First-principles data

formula, symmetry, functional, result, experimental value
Sr₄InSn₃, Pmm2, r²SCAN, E_hull 0.0 meV/atom; cohesive energy 3.18 eV/atom; total density of states (TDOS) at EF 0.26 per eV per atom; bare Sommerfeld coefficient 4.80 mJ/(mol K²); calculated density 4.83 g cm⁻³; formation energy with SOC -0.764 eV/atom, -
Ti₄Nb₂Ge₃N₃, C2/c, r²SCAN, E_hull 125 meV/atom; cohesive energy 5.92 eV/atom; total density of states (TDOS) at EF 0.48 per eV per atom; bare Sommerfeld coefficient 13.4 mJ/(mol K²); calculated density 6.65 g cm⁻³, -
Ba4Ag2Au, C2/m, r²SCAN, E_hull 17 meV/atom; cohesive energy 2.85 eV/atom; total density of states (TDOS) at EF 0.76 per eV per atom; bare Sommerfeld coefficient 12.53 mJ/(mol K²); calculated density 5.45 g cm⁻³; formation energy with SOC -0.373 eV/atom, -
Ta₂CoP, Amm2, r²SCAN, E_hull 92 meV/atom; cohesive energy 6.61 eV/atom; total density of states (TDOS) at EF 0.80 per eV per atom; bare Sommerfeld coefficient 7.52 mJ/(mol K²); calculated density 13.2 g cm⁻³; formation energy with SOC -0.604 eV/atom, -
Mg₂MnRuAs₂, Ibam, r²SCAN, E_hull 109 meV/atom; cohesive energy 3.59 eV/atom; total density of states (TDOS) at EF 0.31 per eV per atom; bare Sommerfeld coefficient 4.38 mJ/(mol K²); calculated density 5.78 g cm⁻³, -
Sc₃InO, Imma, r²SCAN, E_hull 63 meV/atom; cohesive energy 5.01 eV/atom; total density of states (TDOS) at EF 0.46 per eV per atom; bare Sommerfeld coefficient 5.45 mJ/(mol K²); calculated density 4.92 g cm⁻³, -
TaNb, Pm3̄m, r²SCAN, E_hull 11 meV/atom; cohesive energy 7.19 eV/atom; total density of states (TDOS) at EF 1.33 per eV per atom; bare Sommerfeld coefficient 6.24 mJ/(mol K²); calculated density 12.6 g cm⁻³; formation energy with SOC 0.002 eV/atom, "Nb0.5Ta0.5 (alloy, Im-3m): Sommerfeld coefficient = 6.53 mJ/(mol K²)"
Y₄Ga₃Sn, Imm2, r²SCAN, E_hull 21 meV/atom; cohesive energy 4.31 eV/atom; total density of states (TDOS) at EF 0.59 per eV per atom; bare Sommerfeld coefficient 11.12 mJ/(mol K²); calculated density 5.73 g cm⁻³; formation energy with SOC -0.781 eV/atom, -
SrCuTe₂Se₄, I4̄2m, r²SCAN+rVV10, E_hull 88 meV/atom; cohesive energy 3.32 eV/atom; total density of states (TDOS) at EF 0.42 per eV per atom; bare Sommerfeld coefficient 7.92 mJ/(mol K²); calculated density 5.76 g cm⁻³; formation energy with SOC -0.581 eV/atom, -
Li₂Pd₂Cd₂InSn, P4̄m2, r²SCAN, E_hull 0.0 meV/atom; cohesive energy 2.87 eV/atom; total density of states (TDOS) at EF 0.26 per eV per atom; bare Sommerfeld coefficient 4.88 mJ/(mol K²); calculated density 8.21 g cm⁻³; formation energy with SOC -0.472 eV/atom, -
Ti₆GaP₂, P6̄2m, r²SCAN, E_hull 47 meV/atom; cohesive energy 5.08 eV/atom; total density of states (TDOS) at EF 0.36 per eV per atom; bare Sommerfeld coefficient 7.56 mJ/(mol K²); calculated density 5.04 g cm⁻³, -
V5WMn4, P4/mmm, r²SCAN, E_hull 18 meV/atom; cohesive energy 4.60 eV/atom; total density of states (TDOS) at EF 0.45 per eV per atom; bare Sommerfeld coefficient 10.7 mJ/(mol K²); calculated density 8.10 g cm⁻³; formation energy with SOC -0.175 eV/atom, -
Ce5Am3N8, R-3m, r²SCAN, E_hull 2 meV/atom; cohesive energy 5.62 eV/atom; total density of states (TDOS) at EF 0.88 per eV per atom; bare Sommerfeld coefficient 33.4 mJ/(mol K²); calculated density 9.94 g cm⁻³, -
HfTiCoRh, F4̄3m, r²SCAN, E_hull 97 meV/atom; cohesive energy 5.88 eV/atom; total density of states (TDOS) at EF 0.64 per eV per atom; bare Sommerfeld coefficient 6.04 mJ/(mol K²); calculated density 10.41 g cm⁻³; formation energy with SOC -0.585 eV/atom, -
orthorhombic palladium monosilicide (PdSi), -, r²SCAN, E_hull 2 meV/atom; cohesive energy 4.89 eV/atom; total density of states (TDOS) at EF 0.25 per eV per atom; bare Sommerfeld coefficient 1.18 mJ/(mol K²); calculated density 7.56 g cm⁻³, "density = 7.62 g/cm³ (MnP type, X-ray density)"
Co₅Si₃, P6₃/mcm, r²SCAN, E_hull 47 meV/atom; cohesive energy 5.02 eV/atom; total density of states (TDOS) at EF 0.59 per eV per atom; bare Sommerfeld coefficient 11.12 mJ/(mol K²); calculated density 7.20 g cm⁻³, -